First-principles data

the molybdenum hafnium sulfide Mo3HfS8 in No. 187 was studied in rev-vdW-DF2, where its conventional cell volume (12 atoms) equals 226.0 Å³ and its volume per atom equals 18.84 Å³.
MgZn3S2Se2 in Fmm2 was studied in r²SCAN, where its cell volume equals 699.9 Å³, its number of formula units Z equals 4 and its volume per atom equals 21.87 Å³.
Ba2La4SO7 in R3m was studied in GGA-PBEsol, where its volume of the conventional unit cell (hexagonal axes, Z = 3) equals 883.9 Å³ and its volume per atom equals 21.05 Å³.
the cesium sodium indium antimonide Cs2NaInSb2 in No. 72 was studied in r²SCAN+rVV10, where its cell volume V equals 925.2 Å³ and its number of formula units Z equals 4.
intermetallic ZrAu4 in No. 87 was studied in PET-OMat-S (machine-learned potential), where its volume of the conventional unit cell equals 183.5 Å³ and its number of formula units Z equals 2.
Within r²SCAN, Ca5Te4Se in No. 12 is found to have a volume of the conventional unit cell of 625.8 Å³ and a number of formula units Z of 2.
Within GGA-PBE, intermetallic ZrHg3 in No. 221 is found to have a unit cell volume (Z = 1) of 88.11 Å³ and a volume per atom of 22.03 Å³.
Within GGA-PBEsol, the zirconium niobium phosphide ZrNbP in No. 62 is found to have a unit-cell volume (Z = 4) of 199.3 Å³ and a volume per atom of 16.60 Å³.
intermetallic VFe in No. 221 was studied in r²SCAN, where its volume of the conventional unit cell equals 25.28 Å³ and its number of atoms in the cell equals 2.
Within r²SCAN+rVV10, Ag2ZnF4 in Pbam is found to have a unit cell volume (Z = 2) of 179.3 Å³.
the titanium iridium nickel silicide Ti2IrNiSi2 in No. 31 was studied in CHGNet 0.3.0 (machine-learned potential), where its unit cell volume equals 168.7 Å³, its number of atoms in the cell equals 12 and its volume per atom equals 14.05 Å³.
the magnesium indium tin arsenide MgIn2SnAs4 in No. 121 was studied in r²SCAN+rVV10, where its cell volume (16 atoms) equals 443.5 Å³.
Within r²SCAN, the scandium niobium nitride Sc3NbN4 in No. 65 is found to have a volume of the conventional unit cell of 177.0 Å³ and a number of formula units Z of 2.
Within GGA-PBE, intermetallic Mg2Li3NiIn2 in No. 115 is found to have a unit cell volume of 138.6 Å³ and a number of formula units Z of 1.
Within GGA-PBEsol, Sn2Cd2Se3Te in No. 12 is found to have a unit-cell volume of 407.4 Å³, a number of formula units Z of 2 and a volume per atom of 25.46 Å³.
BeGaAsTe in No. 156 was studied in r²SCAN+rVV10, where its unit-cell volume (8 atoms) equals 180.0 Å³.